First-principles data

Br1 Cu1 I3 In1 in #1 by r2SCAN+rVV10 => computed band gap 1.55 eV